DFT results

Ba2GeO4 (Fddd); r²SCANh; volume of the conventional unit cell 1030 Å³; number of formula units Z 8